Computed values

Q: What does r²SCAN+rVV10 give for triclinic Mo7RuSe16 (P1)?
A: The volume of the unit cell (24 atoms) is 496.1 Å³.

Task: estimate the DFT-PBEsol result for LaTaO4 (P-4m2).
Answer: volume of the unit cell 73.79 Å³, number of formula units Z 1 and volume per atom 12.30 Å³

Task: estimate the vdW-DF2 result for hexagonal K5NaSe3 (P-62m).
Answer: volume of the unit cell (Z = 1) 332.3 Å³

Q: What does DFT-PBEsol give for B2 ruthenium monoaluminide (Pm-3m)?
A: The volume of the unit cell (2 atoms) is 26.35 Å³.

Task: estimate the DFT (r2SCAN) result for orthorhombic MgNi (Cmcm).
Answer: volume of the unit cell 114.9 Å³ and number of formula units Z 4

Q: What does PET-OMat-S (machine-learned potential) give for tetragonal Pb7SnTe8 (P4/mmm)?
A: The volume of the unit cell (16 atoms) is 563.0 Å³ and the volume per atom is 35.19 Å³.

Q: What does r²SCAN+rVV10 give for Ca2GeSe3 (Immm)?
A: The volume of the unit cell (12 atoms) is 296.9 Å³.

Q: What does r²SCAN+rVV10 give for hexagonal Mg3P4W (P-6m2)?
A: The volume of the unit cell (Z = 1) is 137.3 Å³.